Computed values

1. NdPd₃H₄ in Imm2, no. 44: PET-OMat, harmonic, at constant volume, on a structure that the potential relaxed and DFT didn't harmonic heat capacity at 298 K by a learned potential 128.0 J/(mol K)
2. Mo$_2$Ba$_3$O$_9$ in #167: a learned potential, harmonic, at constant volume, without any electrons' part, on a structure that the potential relaxed and DFT didn't harmonic heat capacity at 298 K by a learned potential 274 J/(mol K)
3. Cu3CdNi4V16O48 in C2, element: Cd: a learned potential, harmonic, at constant volume, without any electrons' part, on a structure that the potential relaxed and DFT didn't harmonic heat capacity at 298 K by a learned potential 1310 J/(mol K)
4. NiLu$_2$O$_5$ in #12: PET-MAD, harmonic, at constant volume, on a structure that the potential relaxed and DFT didn't harmonic heat capacity at 298 K by a learned potential 152.0 J/(mol K)
5. SrMnGeO5 in Cmce: PET-OMat, harmonic, at constant volume, on a structure that the potential relaxed and DFT didn't harmonic heat capacity at 298 K by a learned potential 152.0 J/(mol K)
6. Mg3Ga8Se9S6 in P1, element: Mg: a learned potential, harmonic, at constant volume, without any electrons' part, on a structure that the potential relaxed and DFT didn't harmonic heat capacity at 298 K by a learned potential 590 J/(mol K)
7. Mo$_4$Te$_3$ in #11: PET-MAD, harmonic, at constant volume, on a structure that the potential relaxed and DFT didn't harmonic heat capacity at 298 K by a learned potential 168.0 J/(mol K)
8. HfNi$_2$BaO$_6$ in #12: PET-OMat, harmonic, at constant volume, on a structure that the potential relaxed and DFT didn't harmonic heat capacity at 298 K by a learned potential 206 J/(mol K)